tetragonal V₅FeRu₄ (#123) was studied in r2SCAN, where its distance to the convex hull equals 55 meV per atom, its crystal binding energy relative to isolated atoms equals 5.58 eV/atom, its DOS at E_F equals 1.08 per eV per atom, its band value of the electronic specific heat coefficient equals 25.5 mJ/(mol K²) and its ρ_calc equals 8.99 g cm⁻³.
orthorhombic Ni₂N (dinickel nitride) (#60) (in the unit cell of Mn₂N) was studied in PBEsol+DMFT, where its Sommerfeld coefficient γ equals 9.675 mJ/(mol K²).
hexagonal CuAuSb₃ (#188) was studied in r2SCAN, where its distance to the convex hull equals 136 meV per atom, its crystal binding energy relative to isolated atoms equals 2.89 eV/atom, its DOS at E_F equals 0.41 per eV per atom, its band value of the electronic specific heat coefficient equals 4.80 mJ/(mol K²), its ρ_calc equals 9.19 g cm⁻³ and its SOC-corrected formation energy equals 0.101 eV/atom.
Within r2SCAN, rhombohedral Y₈CSe₃S₄ (#166) is found to have a distance to the convex hull of 26 meV per atom, a crystal binding energy relative to isolated atoms of 5.75 eV/atom, a DOS at E_F of 0.40 per eV per atom, a band value of the electronic specific heat coefficient of 15.2 mJ/(mol K²) and a ρ_calc of 5.19 g cm⁻³.
Experiment gives ZrO2 (P42/nmc) at ambient pressure a linear thermal expansion coefficient of 8.4 10⁻⁶/K (TZP ceramic). Experiment gives ZrO2 (tetragonal, P42/nmc) at ambient pressure a linear thermal expansion coefficient of 10.5 10⁻⁶/K (ceramic, 303 to 873 K, Y2O3-stabilised (Y-TZP)), a linear thermal expansion coefficient of 11.4 10⁻⁶/K (along c, yttria-stabilised) and a heat capacity of 51.6 J/(mol K) (ceramic, 298 K). t-zirconium oxide (ZrO2) (at p = 20 GPa) was studied in PBEsol, where its lowest ω_opt(Γ) (< 0 if imaginary) equals 164.8 cm⁻¹, its average linear CTE at 300 K equals 5.824 ×10⁻⁶ K⁻¹, its basal-plane linear expansion coefficient α_⊥ at 300 K equals 5.650 ×10⁻⁶ K⁻¹, its linear expansion coefficient α_∥c at 300 K equals 6.172 ×10⁻⁶ K⁻¹, its heat-capacity-weighted average of the mode Grüneisen parameters at 300 K equals 1.722 and its isobaric heat capacity C_p at T = 300 K equals 54.09 J/(mol K).
rhombohedral SrLa₂P (#166) was studied in r2SCAN+rVV10, where its distance to the convex hull equals 70 meV per atom, its crystal binding energy relative to isolated atoms equals 4.33 eV/atom, its DOS at E_F equals 1.18 per eV per atom, its band value of the electronic specific heat coefficient equals 11.12 mJ/(mol K²) and its ρ_calc equals 4.16 g cm⁻³.
Within PBEsol, orthorhombic TaMoN₂ (#36) is found to have a lowest ω_opt(Γ) (< 0 if imaginary) of 158.9 cm⁻¹, an average linear CTE at 300 K of 5.132 ×10⁻⁶ K⁻¹, a heat-capacity-weighted average of the mode Grüneisen parameters at 300 K of 1.796, an isobaric heat capacity C_p at T = 300 K of 78.36 J/(mol K) and an entropy S at T = 298.15 K of 71.44 J/(mol K).
Within r2SCAN, rhombohedral Cs₂ScW₃O₁₂ (#166) is found to have a distance to the convex hull of 85 meV per atom, a crystal binding energy relative to isolated atoms of 5.98 eV/atom, a DOS at E_F of 0.42 per eV per atom, a band value of the electronic specific heat coefficient of 18.0 mJ/(mol K²), a ρ_calc of 6.16 g cm⁻³ and a SOC-corrected formation energy of -2.445 eV/atom.
Within PBEsol+DMFT, tetragonal Cu₅Ni (#123) is found to have a Sommerfeld coefficient γ of 8.586 mJ/(mol K²).
Within r2SCAN, M'-type lutetium orthotantalate (LuTaO4) is found to have a constant-volume heat capacity at 50 K of 21.0 J/(mol K), a constant-volume heat capacity at 100 K of 50.4 J/(mol K), a constant-volume heat capacity at 200 K of 90.6 J/(mol K), a constant-volume heat capacity at 298 K of 113.4 J/(mol K), a constant-volume heat capacity at 600 K of 138.0 J/(mol K) and a constant-volume heat capacity at 1000 K of 145.2 J/(mol K).
orthorhombic Ta₂Ge (#62) was studied in r2SCAN, where its distance to the convex hull equals 6 meV per atom, its crystal binding energy relative to isolated atoms equals 6.98 eV/atom, its DOS at E_F equals 0.33 per eV per atom, its band value of the electronic specific heat coefficient equals 2.31 mJ/(mol K²), its ρ_calc equals 14.27 g cm⁻³ and its SOC-corrected formation energy equals -0.396 eV/atom.
orthorhombic Fe₄Ir₃Pd (#47) was studied in r2SCAN, where its distance to the convex hull equals 28 meV per atom, its crystal binding energy relative to isolated atoms equals 5.68 eV/atom, its DOS at E_F equals 0.46 per eV per atom, its band value of the electronic specific heat coefficient equals 8.72 mJ/(mol K²), its ρ_calc equals 14.02 g cm⁻³ and its SOC-corrected formation energy equals -0.155 eV/atom.